Calculated properties

Formula  Symmetry  Case  experiment  Method  Remark  Result
SnPbSSe  Cm  -  -  GAM  -  computed band gap 0.93 eV
SnCa  I4/mmm  -  -  r2SCAN  -  field gradient Vzz (Sn) -17.7 ×10²¹ V/m²; field gradient's asymmetry (Sn) 0.31
TaZnN2  Cmcm  -  -  r2SCAN  -  formation energy -0.81 eV/atom
Pd15PtSn4  P4/mmm  -  -  r2SCAN  -  states at the Fermi level per eV per atom of its element (Pd 4d) 0.35; states at the Fermi level per eV per atom of its element (Pt 5d) 0.66; states at the Fermi level per eV per atom of its element (Sn 5s) 0.041; states at the Fermi level per eV per atom of its element (Sn 5p) 0.14
Fe as an interstitial at the interface of SiO2 on Si(110), abrupt model  -  1.59×10¹⁴ per cm²  -  HSE06  a nearly equal site gives another shift; energies inside the insulator are largely the cost of charging the slab; an idealized interface; this method failed its lab check  energy relative to the main interface site (as an interstitial, in the interior of Si) -0.11 eV; energy relative to the main interface site (as an interstitial, in the interface) 0.00 eV
Hf3Co2Si4  C2/m  -  -  PET-OMat-S (machine-learned potential)  -  formation energy -0.76 eV/atom
VMg6O8  Fm-3m  -  -  r2SCANh  -  volume 9.8 Å³/atom
cubic double perovskite ReCaBa2O6  -  -  -  r2SCAN  -  colour CIELAB (L*) 43; colour CIELAB (a*) 0.00; colour CIELAB (b*) -8; colour CIELAB (C*) 8
CsKPdH6  F-43m  -  -  SCAN+rVV10  -  energy of mixing from K2PdH6 and Cs2PdH6 in the Fm-3m structure 22.31 meV/atom
ordered AgIn0.5Al0.5O2  P312  -  -  r2SCAN  -  density 6.85 g/cm³; energy above competing phases 43 meV/atom; cohesive energy 4.56 eV/atom
Na3LiTh2Te6  C2/m  -  -  r2SCAN+rVV10  -  energy above hull 6 meV/atom; cohesive energy 4.06 eV/atom; density 5.62 g/cm³; formation energy with spin-orbit coupling -1.331 eV/atom
Al2Ba3O6  I4/mmm  -  Al2Ba3O6 (Pa-3): formation enthalpy = -3522.5 kJ/mol (298 K)  r2SCAN+D3(BJ)  doubtful: it includes the strain energy of another functional's geometry  formation energy -3.12 eV/atom
ZrMg6O8  Fm-3m  interstitial Mg (Mg_i)  -  r2SCAN with HSE06 band edges  further charges may be stable; The perfect crystal gains by a distortion that a defect or a carrier set off in another calculation, so it is probably unstable at 0 K, and these numbers are for the undistorted form  zero phonon line (hole capture at charge +1) 4.74 eV; relaxation energy (hole capture at charge +1) 1.17 eV; mean phonon energy (hole capture at charge +1) 76 meV; lower bound on the Huang Rhys factor (hole capture at charge +1) 15.4; classical barrier to nonradiative capture (hole capture at charge +1) 2.72 eV; emission peak if radiative (hole capture at charge +1) 3.57 eV
Be2SrK2F8  R-3m  -  -  r2SCAN  has imaginary modes  most imaginary phonon frequency -70 cm-1; highest phonon frequency 907 cm-1; highest longitudinal phonon frequency at gamma 907 cm-1
Ga0.5625Al0.4375N–AlN heterointerface (substrate: Ga0.5625Al0.4375N(0001))  -  -  -  HSE06+SOC  -  electron barrier from the first layer into the second 0.866 eV; computed first layer's gap 4.18 eV; computed second layer's gap 5.32 eV
La4SrTe6  Cmcm  -  -  r2SCAN+rVV10  -  states at the Fermi level 0.36 per eV per atom
double perovskite In2MnNiO6  -  -  -  HSE06  -  computed band gap 2.93 eV
ordered Sr0.5Ca0.5Te2  P4/nbm  +0.8% uniaxial strain along [110]  -  HSEsol  -  computed smallest direct gap 1.689 eV
PaSmGe2O8  I-4m2  -  -  r2SCAN shifted to the HSE06 gap  -  refractive index at long wavelengths 1.93; electronic permittivity 3.72; refractive index at 589 nm 1.97; birefringence at long wavelengths 0.083; birefringence at 589 nm 0.089; Abbe number 32
W2Sr3O9  C2/c  at 300 K  -  r2SCAN  -  median free path (heat carriers) 2.2 nm; median speed (heat carriers) 2.1 km/s; median lifetime (heat carriers) 1.6 ps
Hg3SeS2  Cmc21  -  -  r2SCAN+rVV10  -  interband ε2 (0.5 eV) 3.9; interband ε2 (0.75 eV) 3.5; interband ε2 (1 eV) 3.2; interband ε2 (1.25 eV) 3.1; interband ε2 (1.5 eV) 3.0; interband ε2 (2 eV) 3.2
CuY2Si3  Imm2  -  -  r2SCAN  -  bulk modulus 106 GPa
Gd2CoGe2  C2/m  -  -  r2SCAN  -  shear modulus 59.6 GPa; Young's modulus 145 GPa; Poisson ratio 0.21; density 8.44 g/cm³; hydrostatic bulk modulus 83.8 GPa; universal anisotropy index 0.20
ZrHf2Mg3N6  C2/m  electrons in the conduction band  -  HSE06+SOC  -  highest power factor over relaxation time (300 K) 11 ×10¹⁰ W/(m K² s); highest power factor over relaxation time (600 K) 30 ×10¹⁰ W/(m K² s); highest power factor over relaxation time (900 K) 53 ×10¹⁰ W/(m K² s)
Al4Ag4Ca3  I-43m  -  -  r2SCAN  -  elastic constant (C11) 99.5 GPa; elastic constant (C12) 42.4 GPa; elastic constant (C44) 12.2 GPa
Cs3W2Cl9  P63/mmc  (10-10) surface, ending in half a plane of CsCl over 2 Cl, CsW, Cl, 2 Cl, Cl, CsW, 2 Cl, CsCl and 2 Cl  -  r2SCAN+U+rVV10  -  outer atoms move out from slab middle (Cl) -0.01 Å; outer atoms move out from slab middle (Cs) -0.11 Å
AgPdZr4  Cmmm  -  -  r2SCAN  -  plasma frequency 3.68 eV; rms Fermi velocity 5.23 ×10⁵ m/s; resistivity times mean free path 20.8 ×10⁻¹⁶ Ω m²; lowest plasma frequency 3.36 eV; highest plasma frequency 3.86 eV; resistivity times mean free path along best axis 19.2 ×10⁻¹⁶ Ω m²
Ga3MnHf2  P6_3/mmc  -  -  r2SCAN  -  mean Bader charge (Hf) 1.09 e; mean Bader charge (Mn) -0.12 e; mean Bader charge (Ga) -0.69 e
InSiSe3  P-31m  In vacancy (VIn)  -  r2SCAN+rVV10 with HSE06 band edges  further charges may be stable  transition level above valence band (-2/-3) 1.33 eV; transition level below conduction band (-2/-3) 0.31 eV
fcc Pt(100)/cubic HfB12(100) interface, coincidence cell 3  -  -  -  r2SCAN+rVV10  -  work of separation 4.77 J/m²; shortest distance across 2.07 Å; contact potential 1.77 eV
CuF2·2H2O  C2/m  -  -  r2SCAN+rVV10  -  distance to the next valence band of its spin 0.33 eV
WNb5  Cmmm  -  -  r2SCAN  -  shear modulus 29.7 GPa; Young's modulus 84.7 GPa; Poisson ratio 0.43; density 10.2 g/cm³; hydrostatic bulk modulus 194 GPa; universal anisotropy index 2.5